Simulation summary

Crystal	Space group	Functional	Remark	Result
LiNb2Te4	P-3m1	r²SCAN+D4	-	total magnetic moment 0.00 μB per formula unit
CdPtCl6	R-3	r²SCAN+rVV10	-	net moment 0.00 μB/formula unit
Ba7Bi(O2)8	P1	PBE0	-	magnetic moment 0.00 μB per formula unit
TaRhCoZn	F-43m	WC	doubtful: the smearing may have much effect on the result	magnetic moment 0.32 μB per formula unit